Calculated properties

r²SCAN gives rhombohedral perovskite CsGeBr₃ a volume of the conventional unit cell (hexagonal axes) of 550.6 Å³ and a number of atoms in the cell of 15.

r2SCAN+SOC predicts that ordered HgS₀.₂₅Se₀.₂₅Te₀.₅ (P3m1) has a volume of the conventional unit cell (8 atoms) of 249.8 Å³.